According to HSE06 hybrid DFT, YAu₂Ge₂ [I4/mmm, no. 139] has a volume of the unit cell of 197.2 Å³ and a number of atoms in the cell of 10.